According to r2SCAN+rVV10, Ba₂Pd₂SbAs (P-6m2) has a D(EF) with spin-orbit interaction of 0.70 per eV per atom.
At the r2SCAN level, YAu4 (I4/m) shows a D(EF) with spin-orbit interaction of 0.29 per eV per atom.